DFT results

crystal  method  remark  inverse interface capacitance with frozen ions [m²/F]  added equivalent oxide thickness with frozen ions [Å]
HfSiO4 (110) on top of cubic TaN (100)  r²SCAN+rVV10  an idealized interface; this method failed its lab check  -1.6  -0.6
SiO2 (001) (I-42d) (distorted by relaxation) on top of cubic NbN (100)  r²SCAN+rVV10  carriers leaked into the film; an idealized interface; this method failed its lab check  2.9  1.0
Ia-3 Lu2O3(110) on Im-3m Nb(110)  r²SCAN+rVV10  an idealized interface; this method failed its lab check  -1.7  -0.6